Simulation summary

Ti3CSe3 (space group No. 11) | DFT-r2SCAN | formation energy -1.2 eV/atom
yttrium boride (Y4B3) (space group No. 162) | DFT-r2SCAN | formation energy -0.4 eV/atom